Computed values

monoclinic AuPdTeO6 (C2/c, #15), T/K = 600
functional: r2SCAN meta-GGA
lattice thermal conductivity within one 100 nm grain (a): 4.6 W/(m K)
lattice thermal conductivity within one 100 nm grain (b): 4.6 W/(m K)
lattice thermal conductivity within one 100 nm grain (c): 2.1 W/(m K)